DFT results

C1 Ca2 Co1 Zn1 (space group P4/mmm)
functional: r2SCAN
mean interband ε2 from 800 to 2500 nm: 22